Simulation summary

Compound; Space group; System; Theory; Remark; Result; experimental value
AlB2-type ScB2; P6/mmm; -; mBEEF; -; enthalpy of formation -0.84 eV atom⁻¹; formation enthalpy -307 kJ/mol, or -1.061 eV/atom (AlB2 type, solution calorimetry)
Hf2ZrGa3Al6; Fmmm; -; vdW-DF; -; density of states within about 0.4 eV of the Fermi energy 0.335 states/eV per atom; -
Na2PtS2; Immm; (010) surface, 6.6 Å film; HSE06 hybrid DFT; doubtful: it includes the strain energy of another functional's geometry; surface energy γ 0.31 J/m^2; -
Sc2NiZnSi2; Pmm2; -; DFT (PBEsol); doubtful: it relaxed to a cell whose proportions differ from the given one's by over 8%; lowest q = 0 optical phonon frequency ν_opt (minus sign if imaginary) 115.3 cm^-1; -
layered perovskite Li2SrTa2O7; Cmcm; -; r2SCAN meta-GGA; -; "electron effective mass me* along the c direction 0.32 mₑ; electron effective mass along [010] 0.34 mₑ"; -
silver(I) iodide; Fm-3m; type: zinc blende; the RPA on a second structure type (on r2SCAN's orbitals); -; "zinc-blende relative energy ΔEZB (RPA) -36 meV per atom; abs(ΔE_RPA) relative to the zincblende (ZB) phase 36 meV per atom"; -
Y3CuGeSe7; P63; -; r2SCAN meta-GGA; -; "elastic stiffness constant C11 107 GPa; elastic stiffness constant C12 37.5 GPa; elastic stiffness constant C13 44.9 GPa; elastic stiffness constant C33 55.0 GPa; elastic stiffness constant C44 31.6 GPa"; -
Ni5IrGa6; C2/m; -; r2SCAN meta-GGA; -; enthalpy of formation -0.36 eV atom⁻¹; -